Formula	System	Method	m<sub>h</sub>* (harmonic average over directions) [m₀]	experiment
c-boron arsenide	(001) in-plane biaxial strain of -1.2%	LDA	0.232	-
gallium arsenide	at p = 6 GPa	r2SCAN+rVV10	0.153	GaAs (zinc blende, F-43m) at ambient pressure: hole mass 0.5 m_e